Within r2SCAN+rVV10, rhombohedral HgCdS2 [R3m, No. 160] (absolute temperature 300 K) is found to have an a-axis lattice thermal conductivity of 1.4 W/mK, a κL along b of 1.4 W/mK and a κph ∥ c of 0.87 W/mK.

The (001) surface of Tm4As3Se [I4/mmm] was studied in r2SCAN meta-GGA, where its surface energy σ equals 0.8 J/m².

Within r2SCAN+rVV10, triclinic Tl4GeSiS6 [P1, No. 1] is found to have a valence-band separation Ev1 − Ev2 of 0.03 eV.

The (110) surface of CuInS2 [Pnma] (9.2 Å film) was studied in HSE06 hybrid DFT, where its calculated smallest direct gap equals 1.799 eV. In the lab, bulk CuInS2 (I-42d) shows a band gap of 1.54 eV (direct).

Within r2SCAN meta-GGA, trigonal Ba3Ga2ZrO8 [P-3m1, No. 164] is found to have an effective mass of electrons in the (001) plane of 0.71 m_0 and an electron effective mass along c of 1.1 m_0.

Within r2SCAN meta-GGA, monoclinic Ca2Zn2P3 [C2/m, No. 12] (absolute temperature 600 K) is found to have a phonon frequency at which cumulative κ_lat reaches 50% of the total of 55 cm^-1 and a phonon frequency at which cumulative κ_lat reaches 90% of the total of 161 cm^-1.

Pt12In3Ga [P4/mmm] was studied in r2SCAN meta-GGA, where its average Bader volume per Pt atom equals 17.1 Å3, its average Bader volume per In atom equals 12.7 Å3 and its average Bader volume per Ga atom equals 10.3 Å3.

RbKSrH4 [I4mm] was studied in r2SCAN+rVV10 shifted to the HSE06 gap, where its ordinary-ray index of refraction at a wavelength of 589 nm equals 1.68 and its nc(589 nm) equals 1.67.

orthorhombic Cd2(SeO3)F2 [Pnma, No. 62] was studied in r2SCAN meta-GGA, where its ⟨q_Bader⟩(Cd) equals 1.46 e, its ⟨q_Bader⟩(Se) equals 2.10 e, its ⟨q_Bader⟩(O) equals -1.15 e and its ⟨q_Bader⟩(F) equals -0.78 e.

cubic CdF2 was studied in HSE06+D3, where its polycrystalline shear modulus G equals 33.5 GPa, its isotropic Young's modulus equals 91.2 GPa, its Poisson's ratio (polycrystalline average) equals 0.362, its c11 equals 189 GPa, its c12 equals 70.8 GPa and its c13 equals 70.8 GPa. In experiments on it, the shear modulus is 32.62 GPa (fluorite, 295 K, Hill average of single-crystal constants, ultrasonic pulse), the Poisson's ratio is 0.358 (fluorite, 295 K, Hill average of single-crystal constants, ultrasonic pulse), the C11 is 182.7 GPa (fluorite, single crystal, 300 K, ultrasonic) and the C12 is 67 GPa (cubic).

Within rSCAN, orthorhombic BaMg2O3 [Immm, No. 71] (+0.8% (100) biaxial strain) is found to have a calculated smallest direct gap of 3.950 eV.

Within r2SCAN+D3(BJ), a 2D sheet of monoclinic TaSn2S2Se4 [C2/m, No. 12] (1-layer-thick film) is found to have a cleaving energy of 0.3 J/m².

triclinic CaCo3Si4O12 [P1, No. 1] was studied in r2SCAN+U, where its average Bader volume per Ca atom equals 11.2 Å3, its average Bader volume per Co atom equals 9.7 Å3, its average Bader volume per Si atom equals 2.8 Å3 and its average Bader volume per O atom equals 14.0 Å3.

Within r2SCAN meta-GGA, triclinic Mg4SiGe3P2As6 [P1, No. 1] (uniaxial strain ε = -1.5% along [001]) (remark: doubtful) is found to have an electron effective mass of 0.71 m_0.

tetragonal Sr2MgPd3Sn4 [P-4m2, No. 115] was studied in r2SCAN meta-GGA, where its CIE L* equals 81, its a* coordinate in CIELAB color space equals -3, its CIELAB yellow-blue coordinate b* equals 29 and its chroma in the CIE L*a*b* colour space equals 30.

monoclinic ZnCr2O6 [C2/m, No. 12] was studied in r2SCAN+U, where its E_f equals -1.7 eV atom⁻¹.